Calculated properties

formula & space group & theory & result \\
\hline
C12H21NO3S & P21 & r2SCAN+rVV10 & formation energy per atom -0.23 eV/atom \\
InGe3P & Imm2 & r2SCAN+rVV10 & cell volume per atom 23.8 Å³/atom \\